tetragonal CuGa3P2Se2 [P-4m2], at 600 K by r2SCAN => percentage ratio of third-order to harmonic forces under classical thermal sampling 25, four-phonon scattering as a percentage of all scattering of heat-carrying phonons 22, Wigner coherence term as a percentage of total κL 3
HoPS4 [I41/acd], at 600 K by r2SCAN => percentage ratio of third-order to harmonic forces under classical thermal sampling 23, four-phonon scattering as a percentage of all scattering of heat-carrying phonons 11, Wigner coherence term as a percentage of total κL 36
tetragonal MnFeSbO6 [P42nm], at 300 K by r²SCAN+U => percentage ratio of third-order to harmonic forces under classical thermal sampling 13, four-phonon scattering as a percentage of all scattering of heat-carrying phonons 3, Wigner coherence term as a percentage of total κL 2
full-Heusler Fe2TiGe [Fm-3m], at 600 K by r2SCAN => percentage ratio of third-order to harmonic forces under classical thermal sampling 14, four-phonon scattering as a percentage of all scattering of heat-carrying phonons 18, Wigner coherence term as a percentage of total κL 1
tetragonal GdBi2O4I [P4/mmm], at 300 K by r2SCAN => percentage ratio of third-order to harmonic forces under classical thermal sampling 16, four-phonon scattering as a percentage of all scattering of heat-carrying phonons 14, Wigner coherence term as a percentage of total κL 4
rhombohedral Al8C3N4 [R-3m], at 300 K by r2SCAN => percentage ratio of third-order to harmonic forces under classical thermal sampling 14, four-phonon scattering as a percentage of all scattering of heat-carrying phonons 4, Wigner coherence term as a percentage of total κL 1
cubic Ga8SbAs7 [F-43m], at 300 K by r2SCAN => percentage ratio of third-order to harmonic forces under classical thermal sampling 16, four-phonon scattering as a percentage of all scattering of heat-carrying phonons 9
double perovskite Ba2ScTaO6 [Fm-3m], at 300 K by r2SCAN => percentage ratio of third-order to harmonic forces under classical thermal sampling 14, four-phonon scattering as a percentage of all scattering of heat-carrying phonons 8, Wigner coherence term as a percentage of total κL 5